Formula	Symmetry	Case	Functional	Result	experiment
In₀.₂₅Ga₀.₇₅As/InP heterojunction on InP(001)	-	-	HSE06 + SOC	CBM of the second layer relative to the first layer 0.247 eV; VBM of the first layer relative to the second layer 0.528 eV; calculated bandgap of the first layer 0.609 eV; calculated bandgap of the second layer 1.384 eV	-
SrCoPdAs₂	I4̄m2, tetragonal	-	r²SCAN	single-crystal elastic constant C11 144 GPa; single-crystal elastic constant C12 33.8 GPa; single-crystal elastic constant C13 53.3 GPa; single-crystal elastic constant C33 69.1 GPa; single-crystal elastic constant C44 35.7 GPa; single-crystal elastic constant C66 38.2 GPa	-
NbCu₂	Immm, orthorhombic	with the lattice vectors of NbNi₂	GGA-PBEsol	lowest optical phonon frequency at Γ (imaginary shown as negative) 169.8 cm⁻¹	-
WMoSe₄	Cm, monoclinic	-	PET-OMat-S+D3(BJ) (machine-learned potential)	atomic volume 19.8 Å^3/atom	-
CoPd₄Cu	P4/mmm, tetragonal	-	r²SCAN	ρλ along the worst axis 15.9 ×10⁻¹⁶ Ω m²; transport spin polarization Pt 25 %	-
Ca₃ZnAl₂Si₃	P6̄2m, hexagonal	spin-orbit: if heavy	r2SCAN with the coupling to phonons	Sommerfeld constant from r2SCAN with any spin-orbit coupling correction included 9.40 mJ/(mol K²)	-
RbSiSe₃	P1̄, triclinic	-	r2SCAN+rVV10	density of states effective mass for electrons 1.7 m_0; 300 K effective density of conduction-band states NC 5.6e+19 cm^-3; energy offset of the second conduction band from the first 0.74 eV; mh 1.7 m_0; hole DOS effective mass 2.9 m_0; effective density of states in the valence band at room temperature 1.2e+20 cm^-3	-
MnSO₄	Cmcm, orthorhombic	-	r2SCAN+U	E_hull 0.0 meV atom⁻¹; density ρ 3.44 g/cm3	density 3.47 g/cm³ (α, X-ray density, from lattice constants)